{"compound": "monoclinic Bi2Ir", "space_group": "No. 14", "method": "r²SCAN", "unit cell volume [Å³]": 301.4, "number of formula units Z": 4}
{"compound": "tetragonal Bi2PbTe4", "space_group": "No. 119", "method": "PBEsol+SOC", "unit cell volume [Å³]": 494.9, "number of formula units Z": 2}
{"compound": "trigonal ordered CdSn2Se2.5Te0.5", "space_group": "No. 156", "method": "PET-OMAD-S (machine-learned potential)", "unit cell volume (12 atoms) [Å³]": 308.7, "volume per atom [Å³]": 25.73}
{"compound": "triclinic CuNb2O6", "space_group": "No. 2", "method": "HSE", "remark": "not the ground state", "unit cell volume [Å³]": 112.3, "number of atoms in the cell": 9}
{"compound": "CGeZr2 MAX phase", "method": "MACE-MPA-0 (machine-learned potential)", "unit cell volume [Å³]": 131.8, "number of atoms in the cell": 8}
{"compound": "TiPt4Al3", "space_group": "I4/mmm", "method": "rVV10", "unit cell volume [Å³]": 247.9, "number of formula units Z": 2}
{"compound": "orthorhombic AsBa2Ga2PRh4", "space_group": "No. 38", "method": "HSE", "unit cell volume [Å³]": 416.8, "number of formula units Z": 2}
{"compound": "orthorhombic LaNO2V", "space_group": "No. 33", "method": "r²SCAN", "unit cell volume [Å³]": 242.0, "number of formula units Z": 4, "volume per atom [Å³]": 12.10}
{"compound": "Ta4N", "space_group": "C2/c", "method": "r²SCAN", "unit cell volume [Å³]": 310.2, "number of formula units Z": 4, "volume per atom [Å³]": 15.51}
{"compound": "trigonal AgP2S6Sc", "space_group": "No. 163", "method": "PET-OMAD-S+D3(BJ) (machine-learned potential)", "unit cell volume (Z = 2) [Å³]": 383.0, "volume per atom [Å³]": 19.15}
{"compound": "trigonal BeCdS4Zn2", "space_group": "No. 156", "method": "GGA-PBEsol", "unit cell volume (8 atoms) [Å³]": 153.5}
{"compound": "dolomite C2CaMgO6", "space_group": "No. 148", "method": "PET-OMat-S (machine-learned potential)", "unit cell volume (hexagonal axes, 30 atoms) [Å³]": 331.7}
{"compound": "tetragonal CsRh28Te4", "space_group": "No. 123", "method": "r²SCAN", "unit cell volume [Å³]": 602.2, "number of atoms in the cell": 33}
{"compound": "TiFeCo4", "space_group": "F-43m", "method": "GGA-PBEsol", "unit cell volume [Å³]": 274.8, "number of atoms in the cell": 24}
{"compound": "triclinic AgGaS5Zn3", "space_group": "No. 1", "method": "r2SCAN+rVV10", "unit cell volume (Z = 2) [Å³]": 402.2}
{"compound": "orthorhombic GeO2", "space_group": "No. 40", "method": "MACE-MPA-0 (machine-learned potential)", "unit cell volume (24 atoms) [Å³]": 414.2}
{"compound": "tetragonal Nb8Si", "space_group": "No. 139", "method": "HSE", "unit cell volume [Å³]": 312.0, "number of atoms in the cell": 18}
{"compound": "tetragonal AlIn2N6Y3", "space_group": "No. 99", "method": "r²SCAN", "unit cell volume (Z = 1) [Å³]": 158.3}
{"compound": "orthorhombic GeSc", "space_group": "No. 63", "method": "GGA-PBEsol", "unit cell volume (Z = 4) [Å³]": 148.4, "volume per atom [Å³]": 18.55}
{"compound": "CGe2Si5", "space_group": "Pmm2", "method": "PET-OMAD-S (machine-learned potential)", "unit cell volume (8 atoms) [Å³]": 141.6, "volume per atom [Å³]": 17.70}
{"compound": "trigonal N3NbTiZr", "space_group": "No. 156", "method": "MACE-MPA-0 (machine-learned potential)", "unit cell volume [Å³]": 65.48, "number of formula units Z": 1}
{"compound": "rhombohedral AsCaGa2O7P", "space_group": "No. 146", "method": "GGA-PBEsol", "unit cell volume (hexagonal axes) [Å³]": 537.9, "number of atoms in the cell": 36}
{"compound": "HgS", "space_group": "Pmn21", "method": "GGA-PBEsol", "unit cell volume [Å³]": 284.7, "number of formula units Z": 6}
{"compound": "orthorhombic CrO5Y2", "space_group": "No. 62", "method": "r2SCAN+U", "unit cell volume [Å³]": 419.2, "number of atoms in the cell": 32}